{"compound": "PdNi6Cu2Sn3", "space_group": "P-3m1", "method": "DFT-r2SCAN", "unit cell volume (Z = 1) [Å³]": 158.7}
{"compound": "ilmenite-type CuVO3", "space_group": "R-3", "method": "r²SCAN+U", "unit cell volume (hexagonal axes) [Å³]": 302.7, "number of formula units Z": 6, "volume per atom [Å³]": 10.09}
{"compound": "Ca5Dy3Mn3Ti5O24", "space_group": "P1", "method": "DFT-HSE06", "unit cell volume [Å³]": 446.4, "number of atoms in the cell": 40}
{"compound": "In2Si2O7", "space_group": "Fd-3m", "method": "SevenNet-0 (machine-learned potential)", "unit cell volume (88 atoms) [Å³]": 869.7}